crystal	space group	functional	remark	result
CuTcO4	P-43m	r²SCAN+U+rVV10	-	unit cell volume (6 atoms) 77.82 Å³
Ta2ReCoP2	Pmc21	r2SCAN meta-GGA	-	unit cell volume (12 atoms) 162.1 Å³
Mn3Fe9CoNi2	Cm	DFT (PBEsol)	doubtful	unit cell volume 305.3 Å³; number of atoms in the cell 30
Pr3ZnC	Pm-3m	DFT (PBE)	-	unit cell volume 123.6 Å³; number of formula units Z 1